r2SCAN+U gives SrFe2(SeO3)4 [P2/m, monoclinic] (evaluated at temperature T = 300 K) a 3rd-order/2nd-order force ratio in percent for thermal displacements with classical statistics of 15, a four-phonon percentage of the total scattering rate of heat-carrying phonons of 12 and a 100 × κC/(κP + κC) of 10.

r²SCAN predicts that LiH2C5O4 [P-1, triclinic] (evaluated at temperature T = 300 K) has a 3rd-order/2nd-order force ratio in percent for thermal displacements with classical statistics of 12.

r²SCAN gives Cu2O3 [R-3c] (at 600 K) a 3rd-order/2nd-order force ratio in percent for thermal displacements with classical statistics of 21, a four-phonon percentage of the total scattering rate of heat-carrying phonons of 6 and a 100 × κC/(κP + κC) of 4.

r²SCAN predicts that SrCa2O3 [P-3m1, trigonal] (evaluated at temperature T = 300 K) has a 3rd-order/2nd-order force ratio in percent for thermal displacements with classical statistics of 15, a four-phonon percentage of the total scattering rate of heat-carrying phonons of 7 and a 100 × κC/(κP + κC) of 3.

r2SCAN+rVV10 predicts that BiCuSe2 [Pnma, orthorhombic] (evaluated at temperature T = 300 K) has a 3rd-order/2nd-order force ratio in percent for thermal displacements with classical statistics of 23, a four-phonon percentage of the total scattering rate of heat-carrying phonons of 17 and a 100 × κC/(κP + κC) of 6.

r²SCAN predicts that FeAsP [P2_1/c, monoclinic] (evaluated at temperature T = 300 K) has a 3rd-order/2nd-order force ratio in percent for thermal displacements with classical statistics of 11, a four-phonon percentage of the total scattering rate of heat-carrying phonons of 3 and a 100 × κC/(κP + κC) of 0.00.